Computed values

Formula, Space group, Case, Method, Remark, Result
SrSb2F12, P-1, "O on F's site, site 2i at 0.44 0.79 0.09", r2SCAN+rVV10 with HSE06 band edges, -, emission width at 300 K (hole capture at charge -1) 0.79 eV
yttrium bismuth oxide Y3BiO7, "P-1, triclinic", "magnesium on the yttrium site (Mg_Y), Wyckoff 2i, at 0.46 0.99 0.25 in direct coordinates", r2SCAN with HSE06 band edges, -, emission width at 300 K (electron capture at charge 0) 0.64 eV
scandium niobium oxide ScNbO4, "Pnc2, orthorhombic", interstitial scandium (Sc_i), r2SCAN with HSE06 band edges, further charges may be stable, emission width at 300 K (hole capture at charge +2) 0.45 eV
titanium tin oxide TiSnO4, "I41md, tetragonal", "chlorine on the oxygen site (Cl_O), 8b site (0, 0.2, 0.24)", r2SCAN with HSE06 band edges, further charges may be stable, emission width at 300 K (hole capture at charge 0) 0.60 eV
MoO3-II, P21/m, Sb on Mo's site, HSE, -, emission width at 300 K (hole capture at charge -1) 0.69 eV
YAlO3 perovskite, -, "missing oxygen atom (V_O), direct coordinates 0.48 0.25 0.58, Wyckoff symbol 4c", r2SCAN with HSE06 band edges, further charges may be stable, emission width at 300 K (electron capture at charge +2) 0.71 eV
Tb3CuSnS7, P63, Sn on Tb's site, r2SCAN with HSE06 band edges, -, emission width at 300 K (electron capture at charge 0) 0.33 eV
magnesium hafnium oxide Mg2HfO4, "C2/m, monoclinic", aluminum on the magnesium site (Al_Mg), r2SCAN with HSE06 band edges, further charges may be stable, emission width at 300 K (hole capture at charge 0) 0.68 eV